{"formula": "InCaP", "sg": "P3m1", "xc": "DFT-HSE06", "calculated VBM–CBM gap [eV]": 0.83}
{"formula": "Sc2Ba3O5Te", "sg": "P4/mmm", "xc": "DFT-r2SCAN", "ε_inf": 4.89, "ionic contribution to the dielectric constant": 17.4, "optical refractive index": 2.21, "refractive index anisotropy (Δn)": 0.007, "below-gap reflectance": 0.142, "clamped-ion polarisability [Å³ per formula unit]": 28.3}
{"formula": "BaCo2P2O8", "sg": "R-3", "xc": "r²SCAN+U", "mean Bader effective charge Q_B of Ba [e]": 1.71, "mean Bader effective charge Q_B of Co [e]": 1.45, "mean Bader effective charge Q_B of P [e]": 3.85, "mean Bader effective charge Q_B of O [e]": -1.54}
{"formula": "HfCaCsF7", "sg": "Cmcm", "xc": "r²SCAN + spin-orbit coupling", "spin-splitting energy ΔE (VB) [meV]": 0.00, "spin-splitting parameter α of the valence band [eV Å]": 0.00, "conduction-electron spin splitting [meV]": 0.00, "coefficient α of the linear-in-k spin splitting in the conduction band [eV Å]": 0.00}
{"formula": "VFrN2", "sg": "Fd-3m", "xc": "DFT-r2SCAN", "average QTAIM atomic volume of Fr [Å3]": 32.1, "average QTAIM atomic volume of V [Å3]": 8.1, "average QTAIM atomic volume of N [Å3]": 16.6}
{"formula": "amorphous 69.3TiO2-23.5Ta2O5-7.2Al2O3 (mol%)", "xc": "r²SCAN+rVV10", "remark": "a learned potential made the glass", "mean Born charge of Al [e]": 3.38, "mean Born charge of O [e]": -2.46, "mean Born charge of Ta [e]": 6.16, "mean Born charge of Ti [e]": 4.98}
{"formula": "La2CeN3", "sg": "C2/c", "xc": "DFT-r2SCAN", "average QTAIM atomic volume of La [Å3]": 20.0, "average QTAIM atomic volume of Ce [Å3]": 18.2, "average QTAIM atomic volume of N [Å3]": 16.2}
{"formula": "Ba2SrBi2", "sg": "Cmc21", "xc": "r²SCAN+rVV10", "bulk modulus under hydrostatic loading [GPa]": 14.8}
{"formula": "FeCuLaCaO6", "sg": "Pc", "xc": "r²SCAN+U", "density of states at the Fermi level [per eV per atom]": 0.15}
{"formula": "Sn3Zr5N (10-11) surface", "sg": "P63/mcm", "case": "a half layer of ZrSn termination above ZrSn and ZrSn", "xc": "DFT-r2SCAN", "vacuum work function [eV]": 3.79}
{"formula": "caesium metagermanate (Cs2GeO3)", "sg": "P21/c", "xc": "DFT-r2SCAN", "heat of formation [eV atom⁻¹]": -1.89}
{"formula": "ZnHg3Te4", "sg": "Pm", "case": "[100] axis strained by -3.6%, remaining dimensions unchanged", "xc": "PET-MAD-S 1.6+D3(BJ) (machine-learned potential)", "remark": "without LO-TO splitting", "highest Γ-point phonon frequency [1/cm]": 193}